When orthorhombic Hf2RuPt [Cmcm, no. 63] is calculated with r2SCAN, the hafnium 5d density of states at the Fermi energy per eV per hafnium atom is 0.24, the ruthenium 4d density of states at the Fermi energy per eV per ruthenium atom is 0.17 and the platinum 5d density of states at the Fermi energy per eV per platinum atom is 0.087.
When cubic Ca3AgO4 [Pm-3m, no. 221] is calculated with r2SCAN, the silver 4d density of states at the Fermi energy per eV per silver atom is 0.45, the calcium 3d density of states at the Fermi energy per eV per calcium atom is 0.005 and the oxygen 2p density of states at the Fermi energy per eV per oxygen atom is 0.20.
We ran r2SCAN on Nb14PdPt [Cmmm] and found that its niobium 4d density of states at the Fermi energy per eV per niobium atom is 0.84, its palladium 4d density of states at the Fermi energy per eV per palladium atom is 0.45 and its platinum 5d density of states at the Fermi energy per eV per platinum atom is 0.27.
We ran r2SCAN on orthorhombic TiTa2P [Cmcm, no. 63] and found that its titanium 3d density of states at the Fermi energy per eV per titanium atom is 0.71, its tantalum 5d density of states at the Fermi energy per eV per tantalum atom is 0.51 and its phosphorus 3p density of states at the Fermi energy per eV per phosphorus atom is 0.039.
We ran r2SCAN on hexagonal Ba5Ga2Al3Pb [P-6m2, no. 187] and found that its barium 5d density of states at the Fermi energy per eV per barium atom is 0.19, its gallium 4s density of states at the Fermi energy per eV per gallium atom is 0.023, its gallium 4p density of states at the Fermi energy per eV per gallium atom is 0.30, its aluminum 3p density of states at the Fermi energy per eV per aluminum atom is 0.18, its lead 6s density of states at the Fermi energy per eV per lead atom is 0.002 and its lead 6p density of states at the Fermi energy per eV per lead atom is 0.36.
We ran r2SCAN on tetragonal MgIr4Zn2Ge [P4/mmm, no. 123] and found that its iridium 5d density of states at the Fermi energy per eV per iridium atom is 0.30, its zinc 3d density of states at the Fermi energy per eV per zinc atom is 0.016, its germanium 4s density of states at the Fermi energy per eV per germanium atom is 0.016 and its germanium 4p density of states at the Fermi energy per eV per germanium atom is 0.14.
We ran r2SCAN+rVV10 on La2ScAs2 [P4/mbm] and found that its lanthanum 5d density of states at the Fermi energy per eV per lanthanum atom is 0.89, its lanthanum 4f density of states at the Fermi energy per eV per lanthanum atom is 0.10, its scandium 3d density of states at the Fermi energy per eV per scandium atom is 1.63, its arsenic 4s density of states at the Fermi energy per eV per arsenic atom is 0.011 and its arsenic 4p density of states at the Fermi energy per eV per arsenic atom is 0.077.
We ran r2SCAN on PtCu7Zn4 [P-1] and found that its platinum 5d density of states at the Fermi energy per eV per platinum atom is 0.33, its copper 3d density of states at the Fermi energy per eV per copper atom is 0.10 and its zinc 3d density of states at the Fermi energy per eV per zinc atom is 0.008.